Simulation summary

[DFT (PBEsol)] HfO2 [No. 137]: average ε∞ = 5.133; vs expt.: HfO2 (phase not stated): electronic permittivity 4 (refractive index squared)
[DFT (PBEsol)] K3LiBr4 [No. 221]: average ε∞ = 2.767, n_avg (long-wavelength limit, mean over directions) = 1.663, optical birefringence (extraordinary minus ordinary) = 0.000
[DFT (PBEsol)] rutile (TiO2): average ε∞ = 7.957, n_avg (long-wavelength limit, mean over directions) = 2.821; vs expt.: electronic permittivity 7.37 (rutile, weighted mean over directions), refractive index 2.71 (rutile, at 500 nm)